DFT results

monoclinic ZnMg3SeTe3 in Pm | HSE06 hybrid DFT | cell volume (8 atoms) 245.5 Å³
cubic Rb (elemental rubidium) in Im-3m | HSE06+D3 | cell volume 170.0 Å³ | number of atoms in the cell 2
cubic RuAl3 intermetallic in Pm-3m | r2SCAN meta-GGA | cell volume 56.48 Å³ | number of atoms in the cell 4
MgAl2O4 spinel in Fd-3m | DFT (PBE) | cell volume 547.0 Å³ | number of atoms in the cell 56